Simulation summary

PET-MAD-S 1.6 (machine-learned potential) predicts that orthorhombic copper germanium selenide (Imm2, orthorhombic) has a cell volume (12 atoms) of 259.4 Å³ and a volume per atom of 21.61 Å³. DFT-LDA gives Cu$_2$GeTe$_3$ (copper germanium telluride) (Cm, monoclinic) a volume of the unit cell of 310.7 Å³, a number of formula units Z of 2 and a volume per atom of 25.89 Å³.